At the r2SCAN level, Ag₂CuS₄Sn (I4̄, #82) shows an elastic constant (C11) of 78.5 GPa, an elastic constant (C12) of 61.9 GPa, an elastic constant (C13) of 58.7 GPa, an elastic constant (C33) of 75.4 GPa, an elastic constant (C44) of 23.0 GPa and an elastic constant (C66) of 26.6 GPa. At the r²SCAN+rVV10 level, Ba₈P₅Se (I4̄, #82) shows an elastic constant (C16) of 0.4 GPa. At the r2SCAN level, ScMg4Au5 (P4/mmm) shows an elastic constant (C11) of 121 GPa, an elastic constant (C12) of 79.1 GPa, an elastic constant (C13) of 81.0 GPa, an elastic constant (C33) of 124 GPa, an elastic constant (C44) of 54.9 GPa and an elastic constant (C66) of 55.6 GPa. According to r²SCAN+rVV10, C26H18N4 (P-1) has an elastic constant (C24) of -2.1 GPa, an elastic constant (C25) of 0.1 GPa, an elastic constant (C26) of -6.4 GPa, an elastic constant (C34) of 3.5 GPa, an elastic constant (C35) of 1.4 GPa and an elastic constant (C36) of 0.4 GPa. According to r²SCAN+rVV10, AgBSe₂ (C2/m, #12) has an elastic constant (C46) of -2.4 GPa. At the r2SCAN level, AlBiO₆Te (P312, #149) shows an elastic constant (C11) of 301 GPa, an elastic constant (C12) of 122 GPa, an elastic constant (C13) of 98.0 GPa, an elastic constant (C33) of 200 GPa, an elastic constant (C44) of 79.2 GPa and an elastic constant (C15) of 29.1 GPa. According to r²SCAN+rVV10, Ba₆S₅ (C2/m, #12) has an elastic constant (C44) of 28.3 GPa, an elastic constant (C55) of 28.5 GPa, an elastic constant (C66) of 21.4 GPa, an elastic constant (C15) of -9.3 GPa, an elastic constant (C25) of 9.5 GPa and an elastic constant (C35) of 0.2 GPa. According to r2SCAN, NbPt₂ (I4/mmm, #139) has an elastic constant (C11) of 307 GPa, an elastic constant (C12) of 265 GPa, an elastic constant (C13) of 172 GPa, an elastic constant (C33) of 467 GPa, an elastic constant (C44) of 90.7 GPa and an elastic constant (C66) of 152 GPa. According to r2SCAN, lithium strontium aluminum fluoride (P2₁/c, #14) has an elastic constant (C44) of 32.6 GPa, an elastic constant (C55) of 30.7 GPa, an elastic constant (C66) of 32.8 GPa, an elastic constant (C15) of -2.2 GPa, an elastic constant (C25) of -3.0 GPa and an elastic constant (C35) of 18.7 GPa. According to r2SCAN, Ga₃ZnZr₄ (Pmm2, #25) has an elastic constant (C44) of 66.2 GPa, an elastic constant (C55) of 63.3 GPa and an elastic constant (C66) of 132 GPa. According to r2SCAN, niobium dioxide (I4₁/amd, #141) has an elastic constant (C11) of 638 GPa, an elastic constant (C12) of 102 GPa, an elastic constant (C13) of 48.9 GPa, an elastic constant (C33) of 281 GPa, an elastic constant (C44) of 48.1 GPa and an elastic constant (C66) of 73.7 GPa. According to r²SCAN+rVV10, Ca₅Sb₂ (C2/c, #15) has an elastic constant (C11) of 52.6 GPa, an elastic constant (C12) of 16.7 GPa, an elastic constant (C13) of 24.5 GPa, an elastic constant (C22) of 34.7 GPa, an elastic constant (C23) of 25.0 GPa and an elastic constant (C33) of 68.6 GPa. At the r2SCAN level, HfNi₉Ti₂ (P4/mmm, #123) shows an elastic constant (C11) of 312 GPa, an elastic constant (C12) of 155 GPa, an elastic constant (C13) of 156 GPa, an elastic constant (C33) of 310 GPa, an elastic constant (C44) of 123 GPa and an elastic constant (C66) of 122 GPa. According to r2SCAN, Rh3Cu2Sb (P-3m1) has an elastic constant (C11) of 326 GPa, an elastic constant (C12) of 154 GPa, an elastic constant (C13) of 126 GPa, an elastic constant (C33) of 341 GPa, an elastic constant (C44) of 49.0 GPa and an elastic constant (C14) of 38.7 GPa. At the r²SCAN+rVV10 level, In₃S₂Se₂ (C2/m, #12) shows an elastic constant (C44) of 22.6 GPa, an elastic constant (C55) of 21.3 GPa, an elastic constant (C66) of 17.6 GPa, an elastic constant (C15) of 4.2 GPa, an elastic constant (C25) of 4.7 GPa and an elastic constant (C35) of 1.6 GPa. At the r2SCAN level, BCoV (P6̄2m, #189) shows an elastic constant (C11) of 516 GPa, an elastic constant (C12) of 125 GPa, an elastic constant (C13) of 196 GPa, an elastic constant (C33) of 418 GPa and an elastic constant (C44) of 237 GPa. According to r²SCAN+U, CrGa₂O₆V (R3, #146) has an elastic constant (C15) of 19.1 GPa. At the r2SCAN level, IrSrZn₂ (Cmcm, #63) shows an elastic constant (C11) of 118 GPa, an elastic constant (C12) of 27.0 GPa, an elastic constant (C13) of 56.4 GPa, an elastic constant (C22) of 87.3 GPa, an elastic constant (C23) of 32.3 GPa and an elastic constant (C33) of 64.7 GPa. At the r2SCAN level, Ca₂Ga₃Pd₂ (C2/m, #12) shows an elastic constant (C46) of 1.6 GPa. According to r2SCAN, Al₂Nb (Cmmm, #65) has an elastic constant (C11) of 237 GPa, an elastic constant (C12) of 68.9 GPa, an elastic constant (C13) of 99.2 GPa, an elastic constant (C22) of 229 GPa, an elastic constant (C23) of 93.0 GPa and an elastic constant (C33) of 238 GPa. At the r²SCAN+U level, pyrochlore Mn₂O₇Tm₂ shows an elastic constant (C11) of 387 GPa, an elastic constant (C12) of 132 GPa and an elastic constant (C44) of 129 GPa. At the r2SCAN level, Bi2TiO5 (Cmc21) shows an elastic constant (C44) of 35.6 GPa, an elastic constant (C55) of 35.8 GPa and an elastic constant (C66) of 58.4 GPa. At the r²SCAN+rVV10 level, bromophenylboronic acid (P1̄, #2) shows an elastic constant (C45) of -1.0 GPa, an elastic constant (C46) of 4.1 GPa and an elastic constant (C56) of -1.4 GPa. At the r2SCAN level, CoRh4Pt5 (Pmmm) shows an elastic constant (C11) of 432 GPa, an elastic constant (C12) of 185 GPa, an elastic constant (C13) of 152 GPa, an elastic constant (C22) of 337 GPa, an elastic constant (C23) of 202 GPa and an elastic constant (C33) of 433 GPa.